Q: What does r2SCAN meta-GGA give for CaIn2SnO6 (R3, no. 146)?
A: The strongest infrared line is 445 cm-1, the strongest infrared line's intensity is 2352 km/mol, the total infrared intensity is 6832 km/mol and the highest polar longitudinal frequency is 633 cm-1.

Q: What does r2SCAN meta-GGA give for Sr2CaO3 (P-3m1, no. 164)?
A: The strongest infrared line is 231 cm-1, the strongest infrared line's intensity is 2610 km/mol, the total infrared intensity is 3925 km/mol and the highest polar longitudinal frequency is 505 cm-1.

Q: What does r2SCAN+U and HSE06 give for CsMo2O2(PO4)(P2O7) (P2/c, no. 13)?
A: The strongest infrared line is 1036 cm-1, the strongest infrared line's intensity is 4125 km/mol, the total infrared intensity is 18111 km/mol and the highest polar longitudinal frequency is 1264 cm-1.

Task: estimate the r2SCAN meta-GGA result for KB21H18 (C2, no. 5).
Answer: strongest infrared line 2634 cm-1, strongest infrared line's intensity 326 km/mol, total infrared intensity 4673 km/mol and highest polar longitudinal frequency 2755 cm-1